formula & space group & functional & dominant Raman mode frequency [cm^-1] & area % of the strongest Raman peak & absolute Raman scattering efficiency of the strongest line [×10⁻⁹ per cm per sr] & total Raman scattering efficiency S [×10⁻⁹ per cm per sr] & average ion-clamped dielectric constant \\
\hline
ordered BaTe$_{0.25}$Se$_{0.75}$ & #47 & r²SCAN+rVV10 and r²SCAN & 136 & 64 & 9.7 & 15 & 4.96 \\